Calculations on MnNbI₆ (P3̄1m, trigonal) (double counting: following, kelvin: 600) with PBEsol+DMFT at 600 K, paramagnetic yield a gap of the paramagnet by DMFT of 0.0 eV, a paramagnet's largest lasting local moment along one axis by DMFT of 4.8 μB and a largest instantaneous local moment along one axis by DMFT of 4.78 μB.
With SevenNet-0 (machine-learned potential), we obtain for HfZrCSi (P4/mmm, tetragonal) a bulk modulus of 160 GPa.
With DFT (r2SCAN), we obtain for NaCaBO₃ (P6₃/m, hexagonal) a volume of 12.7 Å³/atom.
Calculations on LuAuGe (P6₃mc, hexagonal) with DFT-PBEsol (remark: doubtful) yield a density of states within about 0.2 eV of the Fermi level of 0.140 states/eV per atom.
With HSE06@PBE, we obtain for rock salt baria a theoretical band gap of 3.37 eV. Experimentally, it has a band gap of 3.8 eV (cubic, 300 K).
Calculations on iodine(III) chloride (P1̄, triclinic) with hybrid DFT (HSE06) yield a theoretical least direct gap of 2.65 eV.
Calculations on HfSiC₂ (R3m, rhombohedral) (+2% uniaxial strain along [0001]) with PBE+SOC yield a hole mass (harmonic mean over directions) of 1.052 m_e.
Calculations on Ta₄NbCr₃C₄ (Pm, monoclinic) with rev-vdW-DF2 yield a theoretical band gap of 0.00 eV.
Calculations on NiCuAl (P3m1, trigonal) with DFT-PBE yield a density of states within about 0.2 eV of the Fermi level of 0.539 states/eV per atom and a mean Fermi velocity of 4.845 10⁵ m/s.
With DFT (r2SCAN), we obtain for defect chalcopyrite cadmium aluminum sulfide (I4̄, tetragonal) a largest coupling of a longitudinal thickness vibration of 1.6 %, a largest longitudinal piezoelectric strain coefficient of 4.9 pC/N, a largest longitudinal piezoelectric stress coefficient of 0.31 C/m², a largest longitudinal piezoelectric voltage coefficient of 71.0 mV m/N, a hydrostatic piezoelectric coefficient of 0.0 pC/N and a largest piezoelectric shear coefficient of 10.2 pC/N.
With DFT (r2SCAN), we obtain for Li₄NiCu₇Si₄ (P4̄3m, cubic) a density of 5.86 g/cm³, an energy above competing phases of 16 meV/atom, a cohesive energy of 3.80 eV/atom and a states at Fermi level of 0.25 per eV per atom.
Calculations on NaSnI₃ (R3c, rhombohedral) with hybrid DFT (HSE06) yield a theoretical band gap of 1.89 eV.